Compound & Symmetry & Method & Result \\
\hline
LaAuZnSb2 & P3m1 & PBEsol & conventional cell volume 134.2 Å³; number of formula units Z 1; volume per atom 26.83 Å³ \\
Ta2NbSb5O16 & P-1, no. 2 & r2SCAN & conventional cell volume 324.5 Å³; number of formula units Z 1 \\
Li4BaZn4 & P-3m1 & r2SCAN & conventional cell volume 183.3 Å³; number of atoms in the cell 9 \\
CdCu2 & I4/mmm, no. 139 & r²SCAN+rVV10 & conventional cell volume 84.92 Å³; number of atoms in the cell 6; volume per atom 14.15 Å³ \\
YO2 & C2/m & r2SCAN & conventional cell volume 154.4 Å³; number of formula units Z 4; volume per atom 12.87 Å³ \\
Eu2STe & P4/mmm & MACE-MPA-0 (machine-learned potential) & conventional cell volume (4 atoms) 122.0 Å³ \\
Cd4SeS3 & I-42m, no. 121 & r2SCAN & conventional cell volume (16 atoms) 419.2 Å³; volume per atom 26.20 Å³ \\
Rb2SnCl6 & Fm-3m, no. 225 & r²SCAN+rVV10 & conventional cell volume 1005 Å³; number of atoms in the cell 36; volume per atom 27.92 Å³ \\
CsSc12Se15 & P-62m, no. 189 & r2SCAN & conventional cell volume 714.0 Å³; number of formula units Z 1 \\
β-GaS & P6_3/mmc, no. 194 & PET-OMAD-S+D3(BJ) (machine-learned potential) & conventional cell volume 161.9 Å³; number of atoms in the cell 8; volume per atom 20.23 Å³ \\
Ca6Sc2N2BiSb3 & C2, no. 5 & PBEsol & conventional cell volume 666.6 Å³; number of atoms in the cell 28 \\
LuSF & R-3m, no. 166 & WC & conventional cell volume (hexagonal axes, Z = 6) 324.0 Å³ \\